Ba3Ru2O7 in I4/mmm, (001) surface, ending in O over Ba; DFT-r2SCAN; displacement of surface oxygen atoms away from the middle of the slab -0.01 Å
zinc-blende NbN, at p = 1.5 GPa; DFT-HSE06; density of electronic states g(E) within roughly 0.2 eV on either side of the Fermi level 0.565 states/eV per atom; ⟨v_F⟩ 4.616 10⁵ m/s
BaScBS4 in P2_1/m, no. 11; DFT-r2SCAN (remark: elastically unstable); stiffness coefficient c46 -2.1 GPa
La4Sb3O4 in Amm2, no. 38; DFT-r2SCAN; bare conduction-electron plasma energy E_p 2.73 eV; minimum unscreened ħω_p over polarizations 0.31 eV; first (lowest) plasmon energy 1.41 eV; transparency window width above the plasmon energy 0.20 eV; solar absorptance α_s (opaque) 61 %